Computed values

- monoclinic zinc zirconium niobium oxide ZnZrNb2O8 (P2, no. 3): r²SCAN spontaneous polarisation 7.3 μC/cm², switching barrier upper bound 48.8 meV/atom, polar well depth upper bound 48.8 meV/atom, non-polar reference's energy above the crystal 48.8 meV/atom
- orthorhombic K3AsS4 (Pnma, no. 62): r²SCAN+rVV10 spontaneous polarisation 0.0 μC/cm²
- monoclinic CaGeSe2 (Pm, no. 6): r²SCAN+rVV10 spontaneous polarisation 40.0 μC/cm², switching barrier upper bound 33.4 meV/atom, polar well depth upper bound 33.4 meV/atom, ideal switching field upper bound 9.2 MV/cm, non-polar reference's energy above the crystal 33.4 meV/atom
- orthorhombic C5H7O2Tl (Iba2, no. 45): r²SCAN+rVV10 spontaneous polarisation 12.7 μC/cm², switching barrier upper bound 12.2 meV/atom, polar well depth upper bound 2.0 meV/atom, ideal switching field upper bound 76.3 MV/cm, non-polar reference's energy above the crystal 2.0 meV/atom
- monoclinic KPrSiSe4 (P2_1, no. 4): r²SCAN+rVV10 (remark: 4f levels left out) spontaneous polarisation 7.9 μC/cm², switching barrier upper bound 4.1 meV/atom, polar well depth upper bound 4.1 meV/atom, ideal switching field upper bound 4.6 MV/cm, non-polar reference's energy above the crystal 4.1 meV/atom